monoclinic TaAs₂ (201̄) on tetragonal TiAl₃ (001)
functional: r²SCAN+rVV10
work of separation: 2.98 J/m²
shortest distance across: 2.38 Å
contact potential: 0.80 eV

Pnma PtSi(011) on Fm-3m Cu(111)
functional: r²SCAN+rVV10
work of separation: 2.77 J/m²
shortest distance across: 2.21 Å
contact potential: 0.0969 eV

cubic YSb (100) on hexagonal SrCuAs (101̄0)
functional: r²SCAN+rVV10
remark: this method failed a lab check: work of separation
work of separation: 1.25 J/m²

rhombohedral RbLuSe₂ (101̄4) on cubic InP (110)
functional: r²SCAN+rVV10
work of separation: 0.64 J/m²
shortest distance across: 2.72 Å
interface dipole: -1.08 eV